Computed values

(C12H14N2)Cl2 [P-1] was studied in r2SCAN+rVV10, where its conduction-band effective mass equals 2.30 m₀. Bromine at the selenium position in Ra₂SrSe₃ [P3̄m1, no. 164] (Wyck. 1b, frac. coords. 0 0 0.5) was studied in HSE06, where its (0/+) charge transition level above the VBM equals 2.92 eV and its donor ionization energy (0/+) equals 0.04 eV. Cs₂I₃O₈(IO₃) [P6₃, no. 173] was studied in r2SCAN, where its theoretical density equals 4.91 g cm⁻³. Within r2SCAN, Zr₅Ru₄Rh [P4/mmm, no. 123] is found to have a ΔE_f of -0.73 eV atom⁻¹. CoRuAs₆ [C2/m, no. 12] was studied in r2SCAN, where its ħω_p equals 1.75 eV, its root-mean-square Fermi velocity equals 2.20 ×10⁵ m/s, its bulk resistivity × electron mean free path equals 41.2 ×10⁻¹⁶ Ω m², its plasma frequency along the direction where it is lowest equals 1.46 eV, its Drude plasma energy (maximum over directions) equals 1.96 eV and its figure of merit ρλ along the optimal transport axis equals 35.7 ×10⁻¹⁶ Ω m². Within r2SCAN, SrPdAs [I41md] is found to have a CIELAB lightness L* of 71, a CIELAB a* of -1, a CIELAB yellow-blue coordinate b* of 11 and a CIELAB chroma of 11. Within r2SCAN, the (110) surface plane of CaAlSiO₄F [C2/c, no. 15] (SiO termination above O, from the bulk band edges) is found to have a surface EA of 3.28 eV. Within HSE06, CoOF [P4₁2₁2, no. 92] (spin-parallel state) is found to have a magnetic moment of 0.67 μB/atom.